Within r2SCAN+rVV10, the (100) surface of Cd5OS4 (space group I-4m2) is found to have a surface electron affinity at the semilocal level of 5.09 eV and a surface ionisation potential from a semi-local functional of 6.26 eV.
SnCd₂GeP₄(1 1 0) surface (space group I4̄) was studied in r2SCAN+rVV10, where its surface electron affinity at the semilocal level equals 4.33 eV and its surface ionisation potential from a semi-local functional equals 5.39 eV.
The (010) surface of ScSbO4 (space group Cmmm) was studied in r2SCAN+rVV10, where its surface electron affinity at the semilocal level equals 5.60 eV and its surface ionisation potential from a semi-local functional equals 7.94 eV.